Computed values

| crystal | symmetry | functional | resistivity times mean free path along worst axis [×10⁻¹⁶ Ω m²] |
|---|---|---|---|
| Y3ScSb4 | P2/c | r2SCAN+rVV10 | 73.2 |
| CaBiFe2O6 | No. 107 | r2SCAN+U | 542 |